r2SCAN+rVV10 shifted to the HSE06 gap predicts that monoclinic C14H18Cl2N2O2Pd (P21/c, monoclinic) has a direct absorption onset at α = 1 μm⁻¹ of 3.64 eV, a calculated absorption onset energy minus bandgap of 0.35 eV, a direct absorption onset at α = 10 μm⁻¹ of 3.86 eV, an α at 589 nm (direct transitions only) of 0.00 per μm and an ideal solar cell efficiency η (thickness L = 0.5 μm, direct absorption) of 0.7 %. r2SCAN shifted to the HSE06 gap predicts that monoclinic CaCF (C2/m, monoclinic) has a direct absorption onset at α = 1 μm⁻¹ of 5.31 eV, a calculated absorption onset energy minus bandgap of 0.25 eV, a direct absorption onset at α = 10 μm⁻¹ of 5.53 eV, an α at 589 nm (direct transitions only) of 0.00 per μm and an ideal solar cell efficiency η (thickness L = 0.5 μm, direct absorption) of 0.0 %. r2SCAN+rVV10 shifted to the HSE06 gap predicts that monoclinic SnHg3Te2F6 (C2/m, monoclinic) has a direct absorption onset at α = 1 μm⁻¹ of 3.38 eV, a calculated absorption onset energy minus bandgap of 0.22 eV, a direct absorption onset at α = 10 μm⁻¹ of 3.54 eV, an α at 589 nm (direct transitions only) of 0.00 per μm and an ideal solar cell efficiency η (thickness L = 0.5 μm, direct absorption) of 1.7 %. r2SCAN+U shifted to the HSE06 gap predicts that rhombohedral Fe2ZnO4 (R3m, rhombohedral) has a direct absorption onset at α = 1 μm⁻¹ of 3.34 eV, a calculated absorption onset energy minus bandgap of 0.62 eV, a direct absorption onset at α = 10 μm⁻¹ of 3.60 eV, an α at 589 nm (direct transitions only) of 0.00 per μm and an ideal solar cell efficiency η (thickness L = 0.5 μm, direct absorption) of 1.7 %. r2SCAN shifted to the HSE06 gap gives monoclinic HoNaP4O12 (P21/c, monoclinic) (remark: 4f levels left out) a direct absorption onset at α = 1 μm⁻¹ of 8.29 eV, a calculated absorption onset energy minus bandgap of 0.59 eV, a direct absorption onset at α = 10 μm⁻¹ of 8.84 eV, an α at 589 nm (direct transitions only) of 0.00 per μm and an ideal solar cell efficiency η (thickness L = 0.5 μm, direct absorption) of 0.0 %. r2SCAN+rVV10 shifted to the HSE06 gap predicts that triclinic C14H28MnN6O4S2 (P-1, triclinic) has a direct absorption onset at α = 1 μm⁻¹ of 5.84 eV, a calculated absorption onset energy minus bandgap of 1.03 eV, a direct absorption onset at α = 10 μm⁻¹ of 6.01 eV, an α at 589 nm (direct transitions only) of 0.00 per μm and an ideal solar cell efficiency η (thickness L = 0.5 μm, direct absorption) of 0.0 %. r2SCAN+rVV10 shifted to the HSE06 gap predicts that rhombohedral HgRaO2 (R-3m, rhombohedral) has a direct absorption onset at α = 1 μm⁻¹ of 3.97 eV, a calculated absorption onset energy minus bandgap of 0.33 eV, a direct absorption onset at α = 10 μm⁻¹ of 4.40 eV, an α at 589 nm (direct transitions only) of 0.00 per μm and an ideal solar cell efficiency η (thickness L = 0.5 μm, direct absorption) of 0.0 %. r2SCAN shifted to the HSE06 gap predicts that orthorhombic Nb2BaO6 (Pbam, orthorhombic) has a direct absorption onset at α = 1 μm⁻¹ of 4.81 eV, a calculated absorption onset energy minus bandgap of 0.73 eV, a direct absorption onset at α = 10 μm⁻¹ of 4.92 eV, an α at 589 nm (direct transitions only) of 0.00 per μm and an ideal solar cell efficiency η (thickness L = 0.5 μm, direct absorption) of 0.0 %.